First-principles data

Within r2SCAN, RuCeAsO (P4/nmm, tetragonal) is found to have a d ln μ/d ln V of the magnetic moment μ of 1.90 and a bulk modulus B of 85.6 GPa.